Computed values

With SevenNet-l3i5 (machine-learned potential), we obtain for Sr2SnTiO6 (space group #123) a volume of the unit cell of 130.8 Å³ and a number of formula units Z of 1.